We ran PET-MAD-S 1.6 (machine-learned potential) on Nb6VAl (Pm-3, #200) and found that its longitudinal speed of sound in a polycrystal is 5.101 km/s, its transverse speed of sound in a polycrystal is 2.336 km/s and its elastic Debye temperature is 301.7 K.

We ran DFT (PBEsol) on ScAlNb2O8 (P2) and found that its longitudinal speed of sound in a polycrystal is 7.683 km/s, its transverse speed of sound in a polycrystal is 3.813 km/s and its elastic Debye temperature is 576.8 K.

We ran DFT (PBEsol) on Ca4NiPt3Ga2 (Cm, #8) and found that its longitudinal speed of sound in a polycrystal is 4.126 km/s, its transverse speed of sound in a polycrystal is 2.165 km/s and its elastic Debye temperature is 264.6 K.

We ran DFT (PBEsol) on Zr5TiO6 (P-6, #174) and found that its longitudinal speed of sound in a polycrystal is 7.445 km/s, its transverse speed of sound in a polycrystal is 4.242 km/s and its elastic Debye temperature is 610.5 K.